| Formula | Space group | Method | Remark | Result |
|---|---|---|---|---|
| RuCu2Zn5 | I4/mmm, No. 139 | r²SCAN | - | unit-cell volume (Z = 2) 209.8 Å³ |
| AlTi4ON2 | P6_3/mmc, No. 194 | r²SCAN | - | cell volume (16 atoms) 182.1 Å³; volume per atom 11.38 Å³ |
| alpha-Ti2Be17 | - | r²SCAN | - | unit cell volume (hexagonal axes) 499.3 Å³; number of atoms in the cell 57 |
| TiSiC2 | R3m, No. 160 | TPSS | - | volume of the conventional unit cell (hexagonal axes) 141.5 Å³; number of atoms in the cell 12 |
| TaNbN2 | P3m1, No. 156 | MACE-MPA-0 (machine-learned potential) | - | conventional cell volume (4 atoms) 51.02 Å³ |
| β-GaS | P63/mmc | vdW-DF2 | - | volume of the conventional unit cell (8 atoms) 195.1 Å³ |
| YCo2Ge2 | Fmmm | r²SCAN | - | cell volume (Z = 4) 310.4 Å³ |
| LiVOsSi | F-43m, No. 216 | DFT-LDA | - | unit cell volume 193.6 Å³; number of atoms in the cell 16 |
| antiperovskite Sc3AlN | - | GGA-PBEsol | - | conventional cell volume 83.76 Å³; number of formula units Z 1 |
| Ga2BP2Sb | F222, No. 22 | r²SCAN | - | unit cell volume 468.7 Å³; number of atoms in the cell 24 |
| Ti4C2GeZn | P-6m2, No. 187 | SevenNet-l3i5 (machine-learned potential) | - | conventional cell volume (Z = 1) 108.8 Å³ |
| InGa3Al2Sb6 | Cm, No. 8 | GGA-PBEsol | - | unit cell volume (24 atoms) 713.1 Å³ |
| TiMnAl2 | P4/mmm, No. 123 | HSE | doubtful | unit-cell volume 62.75 Å³; number of formula units Z 1; volume per atom 15.69 Å³ |
| Bi2GeO5 | Cmc21 | r2SCAN+D4 | - | volume of the unit cell 462.1 Å³; number of atoms in the cell 32 |
| Sn2PbSi | R3m | MACE-MPA-0 (machine-learned potential) | - | unit-cell volume (hexagonal axes, 12 atoms) 393.0 Å³; volume per atom 32.75 Å³ |
| sudburyite (PdSb) | P63/mmc | GGA-PBE | - | unit cell volume 84.66 Å³; number of atoms in the cell 4 |
| Ag24CAs7HS31 | Cm, No. 8 | r2SCANh | - | unit-cell volume 2853 Å³; number of formula units Z 2 |
| Rb2AuF | Cmcm, No. 63 | GGA-PBEsol | - | conventional cell volume (16 atoms) 469.0 Å³; volume per atom 29.31 Å³ |
| inverse spinel NiGa2O4 | Imma, No. 74 | r2SCAN+U+rVV10 | - | cell volume V (28 atoms) 280.3 Å³ |
| Zr3WN4 | P-6m2, No. 187 | GGA-PBE | - | unit-cell volume 92.68 Å³; number of atoms in the cell 8; volume per atom 11.58 Å³ |
| Zn4S3Te | Amm2, No. 38 | PET-MAD-S 1.6 (machine-learned potential) | - | unit-cell volume 347.8 Å³; number of formula units Z 2 |
| Rb2(NH2)Cl | Pnma, No. 62 | r2SCAN+rVV10 | - | cell volume V (Z = 4) 468.7 Å³; volume per atom 19.53 Å³ |
| CuGa2Se4 | P-42m, No. 111 | r²SCAN | - | cell volume V (7 atoms) 163.8 Å³ |
| hexagonal HfB2 | - | rev-vdW-DF2 | - | unit-cell volume 29.59 Å³; number of formula units Z 1 |
| Ag3AuCl4 | P-43m | GGA-PBE | - | volume of the unit cell (8 atoms) 220.7 Å³ |
| Al5P3Se3 | Pmm2, No. 25 | GGA-PBEsol | - | conventional cell volume 244.7 Å³; number of formula units Z 1 |
| Pb4CGe3 | P-4m2 | GGA-PBEsol | - | volume of the unit cell 224.0 Å³; number of formula units Z 1 |
| MgTiFe4 | F-43m, No. 216 | r2SCAN+rVV10 | doubtful | unit cell volume (Z = 4) 322.9 Å³; volume per atom 13.45 Å³ |
| LaCsSeTe | R3m, No. 160 | PET-OMAD-S (machine-learned potential) | - | unit-cell volume (hexagonal axes, 12 atoms) 457.2 Å³ |
| TiMo3B4 | Pmm2, No. 25 | r²SCAN | - | unit cell volume (8 atoms) 82.18 Å³ |
| SrTiC | P4/nmm | r²SCAN | - | unit cell volume 2025 Å³; number of atoms in the cell 78 |
| YNiCuSi2 | I-4m2, No. 119 | r²SCAN | - | volume of the conventional unit cell 151.5 Å³; number of formula units Z 2 |